| Compound | Space group | Case | Theory | Maximum long-time d-shell magnetic moment in the paramagnetic phase [Bohr magnetons] | Highest instantaneous on-site magnetic moment of the d electrons [Bohr magnetons] |
|---|---|---|---|---|---|
| Mn2CrGeS6 | R3, #146 | [0001] axis strained uniaxially by +4.5% | PBEsol+DMFT | 2.896 | 3.185 |
| TiSi3C4 | R3m, #160 | - | PBEsol+DMFT | 0.000 | 1.465 |